crystal  space group  theory  remark  result
Nb₅TaS₆  P-31m  r2SCAN  -  cell volume V (12 atoms) 186.5 Å³; volume per atom 15.54 Å³
Ta2NbB6  R-3m  rev-vdW-DF2  -  cell volume V (hexagonal axes) 249.1 Å³; number of atoms in the cell 27
manganese gallium oxide  Imma  r2SCAN+U  -  cell volume V 299.0 Å³; number of formula units Z 4; volume per atom 10.68 Å³
Cd4Se2STe  Pmm2  PET-OMat-S (machine-learned potential)  -  cell volume V 242.9 Å³; number of formula units Z 1
AlB₂N₃  Cmcm  rev-vdW-DF2  -  cell volume V (24 atoms) 251.3 Å³
Li₅PO  P4/mmm  r2SCAN  -  cell volume V 77.40 Å³; number of formula units Z 1; volume per atom 11.06 Å³
FeLi₂O₄  Pmn2₁  r2SCAN+U  -  cell volume V 173.9 Å³; number of formula units Z 2; volume per atom 12.42 Å³
Sc2TiN2  Immm  HSE06  -  cell volume V (10 atoms) 128.3 Å³; volume per atom 12.83 Å³
rhombohedral chromic bromide  -  HSEsol  -  cell volume V (hexagonal axes) 662.6 Å³; number of atoms in the cell 24
AlGa3Te2SSe  Cm  rev-vdW-DF2  -  cell volume V (32 atoms) 871.8 Å³
W₃Ta₂Ge₂Si₈  P4/nmm  r2SCAN+rVV10  -  cell volume V (30 atoms) 421.8 Å³
Heusler AlCo₂Nb  -  MACE-MPA-0 (machine-learned potential)  -  cell volume V 207.5 Å³; number of atoms in the cell 16
Te₇Se₅  P1  PET-OMat-S+D3(BJ) (machine-learned potential)  -  cell volume V 349.6 Å³; number of formula units Z 1; volume per atom 29.14 Å³
LaGeTe  I4/mmm  r2SCAN+rVV10  -  cell volume V (Z = 4) 340.3 Å³
Pd3Ga  P63/mmc  OFR2  -  cell volume V (8 atoms) 115.3 Å³
AlW₂N₃  Immm  PBE  -  cell volume V 114.8 Å³; number of atoms in the cell 12; volume per atom 9.569 Å³
Cd₃HgS₃Se  P3m1  r2SCAN  -  cell volume V 211.8 Å³; number of formula units Z 1
Ga₄BAs₄Sb  R3m  SevenNet-0 (machine-learned potential)  -  cell volume V (hexagonal axes) 673.8 Å³; number of formula units Z 3
9R copper  -  AM05  -  cell volume V (hexagonal axes, 9 atoms) 100.5 Å³; volume per atom 11.17 Å³
Ne  P63/mmc  SevenNet-l3i5+D3(BJ) (machine-learned potential)  -  cell volume V 38.56 Å³; number of atoms in the cell 2
BiZr₂Ti₂Sb  Cmcm  r2SCAN  -  cell volume V (Z = 4) 519.3 Å³
Cu₃NiCo  Imm2  PET-OMat-S (machine-learned potential)  -  cell volume V (10 atoms) 113.8 Å³
Al₃Ag₂Y₃  Cmcm  r2SCAN  -  cell volume V (32 atoms) 717.1 Å³
Hg₆S₂Se₃Te  P3m1  Stillinger-Weber (force field)  -  cell volume V 334.5 Å³; number of atoms in the cell 12
Ti₅TaC₃N₃  P4mm  r2SCAN  -  cell volume V 120.1 Å³; number of atoms in the cell 12
BiBaSe₃  P2₁2₁2₁  r2SCAN+rVV10  -  cell volume V 1211 Å³; number of atoms in the cell 40
Fe₃Mg₂BiO₉  P6₃22  r2SCAN+U  -  cell volume V 340.5 Å³; number of formula units Z 2; volume per atom 11.35 Å³
titanium triselenide  P2₁/m  vdW-DF-cx  -  cell volume V (Z = 2) 164.7 Å³
tetragonal lead titanium oxide  P4mm  r2SCAN  doubtful: it relaxed to a cell whose proportions differ from the given one's by over 8%  cell volume V (Z = 1) 65.22 Å³
Ca2H2Te  I4/mmm  r2SCAN+rVV10  -  cell volume V 186.8 Å³; number of formula units Z 2
zinc(II) fluoride  Fm-3m  revPBE  -  cell volume V 134.9 Å³; number of atoms in the cell 12; volume per atom 11.24 Å³
Hf₂SrBaO₆  P4/mmm  PBE  -  cell volume V 146.6 Å³; number of formula units Z 1